Crystal, Space group, Theory, Remark, Result
CrTaC2, P4/mmm, DFT (LDA), another spin order may be lower, total spin moment 1.43 μB/formula unit
BaO4RhSr, #107, SCAN, doubtful, magnetic moment 1.03 μB/formula unit
Cr3Nb10Si, #194, DFT-PBE, -, total spin moment 0.00 μB/formula unit
FeCo2Ni, P-6m2, DFT-PBE, another spin order may be lower, total magnetic moment per formula unit 6.50 μB
KNp4O12, #229, DFT-r2SCAN, -, total magnetic moment 1.00 μB per formula unit
AgLi2NaSe2, #72, DFT-r2SCAN, -, total spin moment 0.00 μB per formula unit
Fe2I8Ir, #8, r2SCAN+U+rVV10, -, net moment 0.00 μB per formula unit
F5KMgNbO, #99, DFT-r2SCAN, -, total spin moment 0.00 μB per formula unit
Bi7Sb24Se48V, #8, r2SCAN+rVV10, the magnetic order is undecided, net magnetic moment 2.00 μB per formula unit
B2FeLa2NiRh4, #139, v2-sregTM, another spin order may be lower, net magnetic moment 1.77 μB per formula unit
Cu2HgSSiTe3, #8, r2SCAN+rVV10, -, net moment 0.00 μB/formula unit
F2Ni4O8PV, #14, r2SCAN+U, the magnetic order is undecided, magnetic moment per formula unit 0.00 μB
BaMnF4, Cmc21, B3LYP, in its own antiferromagnetic order, total spin moment per formula unit 0.00 μB
O12PdRuS3, #2, DFT-r2SCAN, -, net magnetic moment per formula unit 0.00 μB
Cr2RhIr, Pmm2, DFT-r2SCAN, -, total spin moment 0.00 μB per formula unit
BLaOs, #129, DFT-PBE, -, net moment 0.00 μB/formula unit